We ran r²SCAN on wurtsalt ZrZnN2 (space group P3m1) (at a temperature of 600 K) and found that its lattice thermal conductivity κL is 3.8 W m⁻¹ K⁻¹, its isotopically pure κph is 3.8 W m⁻¹ K⁻¹, its lattice thermal conductivity at a crystallite size of 100 nm is 3.2 W m⁻¹ K⁻¹, its phononic thermal diffusivity is 1.2 mm²/s, its CV/V is 3.15 MJ/(m³ K) and its specific-heat-weighted anharmonic phonon linewidth in percent of frequency is 7.7.